Computed values

Within DFT (r2SCAN), Li3Mn2As2 [P4mm] is found to have a cell volume of 110.0 Å³, a number of formula units Z of 1 and a volume per atom of 15.71 Å³. AlGaP2 [P-4m2] was studied in DFT-LDA, where its volume of the unit cell (4 atoms) equals 79.26 Å³ and its volume per atom equals 19.82 Å³. Within DFT (PBE), CoNiAl [I4mm] is found to have a unit-cell volume of 69.73 Å³ and a number of atoms in the cell of 6. Ag3Si2 [R-3m] was studied in MS-PBEl, where its unit-cell volume (hexagonal axes, 15 atoms) equals 241.9 Å³.